Computed values

NbGa2 (I41/amd) by r2SCAN meta-GGA -> Nb 4d electron count per atom (filled states) 4.5, occupied Nb 4d band centre relative to E$_F$ -2.65 eV, Ga 4s electron count per atom (filled states) 1.0, occupied Ga 4s band centre relative to E$_F$ -7.30 eV, Ga 4p electron count per atom (filled states) 2.0, occupied Ga 4p band centre relative to E$_F$ -4.17 eV
Ge$_2$IBr$_3$ (C2/m, monoclinic) by r²SCAN+rVV10 -> EFG V$_{zz}$ (I) -17.7 ×10²¹ V/m², I quadrupolar asymmetry parameter η$_Q$ 0.08, I quadrupolar coupling constant C$_Q$ (absolute value) 294 MHz, max. NQR freq. (I) 88.0 MHz
Sr$_2$InTiS$_5$ (Cmc2$_1$, orthorhombic) by HSE06 hybrid DFT -> calculated VBM–CBM gap 2.41 eV
La$_4$GaCBi (Cmcm, orthorhombic) by r2SCAN meta-GGA -> calculated band gap with SOC 0.00 eV